DFT results

Within r²SCAN+D4, KTP-type RbTiO5As is found to have a conventional cell volume of 948.5 Å³, a number of formula units Z of 8 and a volume per atom of 14.82 Å³.